Computed values

| formula | symmetry | system | method | phonon frequency at which cumulative κ<sub>lat</sub> reaches 50% of the total [cm^-1] | phonon frequency at which cumulative κ<sub>lat</sub> reaches 90% of the total [cm^-1] |
|---|---|---|---|---|---|
| InAlWO6 | P-31c | at 600 K | r²SCAN | 71 | 201 |